When NbHfSrBaO6 in #216 is calculated with PBEsol+DMFT, the Sommerfeld coefficient γ is 10.62 mJ/(mol K²).
When Bi2InTlLi4 in #123 is calculated with r2SCAN meta-GGA, the energy above the convex hull is 30 meV/atom, the atomisation energy per atom is 2.33 eV atom⁻¹, the Fermi-level density of states is 0.03 per eV per atom, the Sommerfeld parameter γ from the bare DOS at E_F is 0.48 mJ/(mol K²), the crystallographic density D_x is 7.06 g/cm³ and the formation energy with SOC is -0.392 eV atom⁻¹.
When VCoNi2 in P4/mmm is calculated with r2SCAN meta-GGA, the energy above the convex hull is 49 meV/atom, the atomisation energy per atom is 4.80 eV atom⁻¹, the Fermi-level density of states is 0.60 per eV per atom, the Sommerfeld parameter γ from the bare DOS at E_F is 5.60 mJ/(mol K²) and the crystallographic density D_x is 8.68 g/cm³.
When LiGdHfO4 in Pnnm is calculated with PET-OMat, harmonic, at constant volume, on a structure that the potential relaxed and DFT didn't, the lattice specific heat C_v at 298 K (harmonic phonons, ML potential) is 137.9 J/(mol K).
We ran r2SCAN meta-GGA on Al2Au4Sr in #139 and found that its energy above the convex hull is 67 meV/atom, its atomisation energy per atom is 3.79 eV atom⁻¹, its Fermi-level density of states is 0.31 per eV per atom, its Sommerfeld parameter γ from the bare DOS at E_F is 5.11 mJ/(mol K²), its crystallographic density D_x is 11.58 g/cm³ and its formation energy with SOC is -0.569 eV atom⁻¹.
When CoTa4Ge in #124 is calculated with r2SCAN meta-GGA, the energy above the convex hull is 32 meV/atom, the atomisation energy per atom is 7.04 eV atom⁻¹, the Fermi-level density of states is 0.59 per eV per atom, the Sommerfeld parameter γ from the bare DOS at E_F is 8.34 mJ/(mol K²), the crystallographic density D_x is 14.66 g/cm³ and the formation energy with SOC is -0.315 eV atom⁻¹.
When RuNaK2F6 in #14 is calculated with r2SCAN meta-GGA, the S_vib at 50 K is 33 J/(mol K), the S_vib at 100 K is 100 J/(mol K), the S_vib at 200 K is 213 J/(mol K), the S_vib at 298 K is 295 J/(mol K), the S_vib at 600 K is 457 J/(mol K) and the S_vib at 1000 K is 582 J/(mol K).
We ran r2SCAN meta-GGA on Ni9HfSc2 in #194 and found that its energy above the convex hull is 32 meV/atom, its atomisation energy per atom is 5.09 eV atom⁻¹, its Fermi-level density of states is 0.83 per eV per atom, its Sommerfeld parameter γ from the bare DOS at E_F is 23.5 mJ/(mol K²), its crystallographic density D_x is 8.62 g/cm³ and its formation energy with SOC is -0.401 eV atom⁻¹.
When TaMoIr2 in Cmmm is calculated with PET-OMAD-S (machine-learned potential), the lowest Γ-point phonon frequency excluding acoustic modes (imaginary reported as negative) is 103.4 cm^-1, the direction-averaged CLTE at 300 K is 6.880 ppm/K, the Grüneisen coefficient at a temperature of 300 K is 2.370, the molar heat capacity at constant pressure and 300 K is 97.08 J/(mol K) and the S(298.15 K) is 143.04 J/(mol K).
When Hf3C2 in R-3m is calculated with r2SCAN meta-GGA, the energy above the convex hull is 32 meV/atom, the atomisation energy per atom is 7.76 eV atom⁻¹, the Fermi-level density of states is 0.47 per eV per atom, the Sommerfeld parameter γ from the bare DOS at E_F is 5.55 mJ/(mol K²), the crystallographic density D_x is 12.47 g/cm³ and the formation energy with SOC is -0.899 eV atom⁻¹.
We ran PBEsol+DMFT on Ni2AgS4 in P2/m (on the lattice of Pt2AgS4) and found that its Sommerfeld coefficient γ is 5.544 mJ/(mol K²).
When Ga2Ti6As(10-10) in #189 (d_slab = 6.0 Å) is calculated with PBEsol+DMFT, the Sommerfeld coefficient γ is 49.203 mJ/(mol K²).
We ran r2SCAN meta-GGA on BeMgO2 in #8 and found that its direction-averaged CLTE at 300 K is 5.987 ppm/K, its Grüneisen coefficient at a temperature of 300 K is 0.907, its molar heat capacity at constant pressure and 300 K is 65.04 J/(mol K) and its S(298.15 K) is 47.24 J/(mol K).
We ran r2SCAN meta-GGA on Fe8Si in I4/mmm and found that its energy above the convex hull is 80 meV/atom, its atomisation energy per atom is 4.70 eV atom⁻¹, its Fermi-level density of states is 0.58 per eV per atom, its Sommerfeld parameter γ from the bare DOS at E_F is 12.42 mJ/(mol K²) and its crystallographic density D_x is 7.47 g/cm³.
We ran r2SCAN meta-GGA on WTa2 in #164 and found that its energy above the convex hull is 19 meV/atom, its atomisation energy per atom is 8.02 eV atom⁻¹, its Fermi-level density of states is 0.95 per eV per atom, its Sommerfeld parameter γ from the bare DOS at E_F is 6.75 mJ/(mol K²), its crystallographic density D_x is 17.55 g/cm³ and its formation energy with SOC is -0.057 eV atom⁻¹.
When PdNi2S4 in #65 (at 3 GPa) is calculated with PBEsol+DMFT, the Sommerfeld coefficient γ is 11.830 mJ/(mol K²).
When Co8NiAg in P3m1 is calculated with PBEsol+DMFT, the Sommerfeld coefficient γ is 147.1 mJ/(mol K²).
We ran r2SCAN meta-GGA on Pd6Mn2Sb in #12 and found that its energy above the convex hull is 72 meV/atom, its atomisation energy per atom is 4.13 eV atom⁻¹, its Fermi-level density of states is 0.56 per eV per atom, its Sommerfeld parameter γ from the bare DOS at E_F is 11.79 mJ/(mol K²), its crystallographic density D_x is 10.3 g/cm³ and its formation energy with SOC is -0.391 eV atom⁻¹.
When Hf3MgN4 in #166 (element: Mg) is calculated with r2SCAN, harmonic, at constant volume, the C_V(298 K) from r2SCAN harmonic phonons is 156.0 J/(mol K).
We ran PET-MAD, harmonic, on a structure that the potential relaxed and DFT didn't on ZrSi3 in Pmma and found that its edge ratio ν_high/ν_low of the lowest-lying vibrational band gap predicted by an ML potential (1 for a gapless spectrum) is 1, its zero-point energy from a machine-learned potential is 50.3 meV/atom and its MLIP vibrational entropy S_vib at 298 K is 90.4 J/(mol K).
We ran r2SCAN meta-GGA on Fe4NiIr7 in P-3m1 and found that its energy above the convex hull is 91 meV/atom, its atomisation energy per atom is 6.15 eV atom⁻¹, its Fermi-level density of states is 0.91 per eV per atom, its Sommerfeld parameter γ from the bare DOS at E_F is 25.8 mJ/(mol K²), its crystallographic density D_x is 16.82 g/cm³ and its formation energy with SOC is -0.063 eV atom⁻¹.
When Nb6CP2 in #12 is calculated with r2SCAN meta-GGA, the energy above the convex hull is 14 meV/atom, the atomisation energy per atom is 6.69 eV atom⁻¹, the Fermi-level density of states is 0.41 per eV per atom, the Sommerfeld parameter γ from the bare DOS at E_F is 8.73 mJ/(mol K²) and the crystallographic density D_x is 7.67 g/cm³.
We ran r2SCAN meta-GGA on Ni4Y3B4N3 in #139 and found that its energy above the convex hull is 27 meV/atom, its atomisation energy per atom is 6.07 eV atom⁻¹, its Fermi-level density of states is 0.38 per eV per atom, its Sommerfeld parameter γ from the bare DOS at E_F is 12.6 mJ/(mol K²) and its crystallographic density D_x is 6.35 g/cm³.
We ran r2SCAN, harmonic, at constant volume on Cs2Ca5ClF11 in Cmmm and found that its C_V(298 K) from r2SCAN harmonic phonons is 426 J/(mol K).
When NbNiCo4 in F-43m (on the lattice of NbIrCo4) is calculated with PBEsol+DMFT, the Sommerfeld coefficient γ is 83.28 mJ/(mol K²).
When ordered CuGa0.5Al0.5Te2 in #121 is calculated with r2SCAN+rVV10, the constant-volume heat capacity (Cv, 50 K) is 38.4 J/(mol K), the constant-volume heat capacity (Cv, 100 K) is 68.8 J/(mol K), the constant-volume heat capacity (Cv, 200 K) is 89.2 J/(mol K), the constant-volume heat capacity (Cv, 298 K) is 94.8 J/(mol K), the constant-volume heat capacity (Cv, 600 K) is 98.4 J/(mol K) and the constant-volume heat capacity (Cv, 1000 K) is 99.2 J/(mol K).
We ran r2SCAN meta-GGA on RhKCs2F6 in #225 and found that its S_vib at 50 K is 51 J/(mol K), its S_vib at 100 K is 129 J/(mol K), its S_vib at 200 K is 248 J/(mol K), its S_vib at 298 K is 332 J/(mol K), its S_vib at 600 K is 495 J/(mol K) and its S_vib at 1000 K is 619 J/(mol K).
We ran r2SCAN meta-GGA on AlAu in #62 and found that its constant-volume heat capacity (Cv, 50 K) is 18.6 J/(mol K), its constant-volume heat capacity (Cv, 100 K) is 31.8 J/(mol K), its constant-volume heat capacity (Cv, 200 K) is 43.4 J/(mol K), its constant-volume heat capacity (Cv, 298 K) is 46.6 J/(mol K), its constant-volume heat capacity (Cv, 600 K) is 49.0 J/(mol K) and its constant-volume heat capacity (Cv, 1000 K) is 49.6 J/(mol K).
When YBaSi4N7 in #186 is calculated with r2SCAN meta-GGA, the constant-volume heat capacity (Cv, 50 K) is 21 J/(mol K), the constant-volume heat capacity (Cv, 100 K) is 68 J/(mol K), the constant-volume heat capacity (Cv, 200 K) is 147 J/(mol K), the constant-volume heat capacity (Cv, 298 K) is 204 J/(mol K), the constant-volume heat capacity (Cv, 600 K) is 281 J/(mol K) and the constant-volume heat capacity (Cv, 1000 K) is 307 J/(mol K).
We ran r2SCAN meta-GGA on AlRhZr in #62 and found that its energy above the convex hull is 0.0 meV/atom, its atomisation energy per atom is 5.84 eV atom⁻¹, its Fermi-level density of states is 0.52 per eV per atom, its Sommerfeld parameter γ from the bare DOS at E_F is 3.66 mJ/(mol K²) and its crystallographic density D_x is 7.13 g/cm³.
We ran r2SCAN+U on RhNiY2O6 in #14 and found that its constant-volume heat capacity (Cv, 50 K) is 25 J/(mol K), its constant-volume heat capacity (Cv, 100 K) is 78 J/(mol K), its constant-volume heat capacity (Cv, 200 K) is 157 J/(mol K), its constant-volume heat capacity (Cv, 298 K) is 197 J/(mol K), its constant-volume heat capacity (Cv, 600 K) is 234 J/(mol K) and its constant-volume heat capacity (Cv, 1000 K) is 244 J/(mol K).
We ran r2SCAN meta-GGA on LaCuAl in P-62m and found that its energy above the convex hull is 0.0 meV/atom, its atomisation energy per atom is 4.19 eV atom⁻¹, its Fermi-level density of states is 0.51 per eV per atom, its Sommerfeld parameter γ from the bare DOS at E_F is 3.57 mJ/(mol K²) and its crystallographic density D_x is 5.94 g/cm³.